tetragonal TiNbIn2 (space group P4/mmm, tetragonal) by PET-OMAD-S (machine-learned potential) → elastic tensor component C44 92.34 GPa, ν (Hill average) 0.298